Simulation summary

formula & symmetry & method & result \\
\hline
In3AlSb4 & Pmm2 & PBEsol & unit cell volume 264.9 Å³; number of formula units Z 1 \\
As₂K₂Pt & Cmcm & optB86b-vdW & unit cell volume 549.4 Å³; number of atoms in the cell 20 \\
AgAu₃Zr₄ & P4mm & r2SCAN & unit cell volume 159.4 Å³; number of formula units Z 1; volume per atom 19.92 Å³ \\
Ba₂SbSc₂Sn & P4/nmm & r²SCAN+rVV10 & unit cell volume (Z = 2) 398.2 Å³ \\